Simulation summary

CaAuP in P6$_3$/mmc was studied in rSCAN, where its cell volume V (6 atoms) equals 125.7 Å³.
AlB$_5$As$_6$ in Amm2 was studied in DFT-LDA, where its cell volume V (24 atoms) equals 446.5 Å³ and its volume per atom equals 18.60 Å³.